DFT results

r2SCAN+rVV10 with HSE06 band edges gives Si_{Al} in chalcopyrite InAlAs₂ (in the growth that favours it most) a formation energy in the +1 charge state with the Fermi level at the valence band maximum of -0.59 eV, a formation energy in the 0 charge state with the Fermi level at the valence band maximum of 1.04 eV and a formation energy in the -1 charge state with the Fermi level at the valence band maximum of 3.27 eV. r2SCAN with HSE06 band edges predicts that Hᵢ in Zn₅Se₄S in R3m, No. 160 (in the growth that favours it most) has a formation energy in the +1 charge state with the Fermi level at the valence band maximum of 0.75 eV, a formation energy in the 0 charge state with the Fermi level at the valence band maximum of 2.88 eV and a formation energy in the -1 charge state with the Fermi level at the valence band maximum of 3.84 eV.